Compound & Space group & Theory & Result \\
\hline
SrPtC$_{3}$ & P6/mmm & r²SCAN & unit cell volume (Z = 2) 150.6 Å³ \\
TbNiGa4 & Cmcm & r²SCAN & conventional cell volume 403.2 Å³; number of formula units Z 4 \\
Pt$_{3}$Hg & Pm$\bar{3}$m & optB88-vdW & unit cell volume 67.88 Å³; number of atoms in the cell 4 \\
RbNbF$_{6}$ & I4$_{1}$ & PBE & volume of the conventional unit cell (Z = 4) 1144 Å³ \\
Mg2ZnCdSn2O8 & Imm2 & PBE0 & unit cell volume 338.4 Å³; number of formula units Z 2; volume per atom 12.08 Å³ \\
hexagonal CuS & - & PBEsol & unit cell volume 196.3 Å³; number of formula units Z 6 \\
MnCo2Pt & P4/mmm & SevenNet-l3i5 (machine-learned potential) & cell volume (Z = 1) 50.50 Å³ \\
Pb$_{2}$SnSeS$_{2}$ & C2/c & MACE-MPA-0 (machine-learned potential) & unit cell volume (Z = 4) 660.6 Å³ \\
ScSCl & Pmmn & PBE & unit cell volume (6 atoms) 163.0 Å³ \\
ScGaAl$_{2}$O$_{6}$ & R3m & AM05 & cell volume V (hexagonal axes) 303.0 Å³; number of atoms in the cell 30; volume per atom 10.10 Å³ \\
ScRuSb & Pnma & r²SCAN & unit cell volume (Z = 4) 229.8 Å³ \\
Fe$_{6}$BGe$_{2}$ & P$\bar{6}$2m & PBEsol & cell volume (9 atoms) 98.82 Å³ \\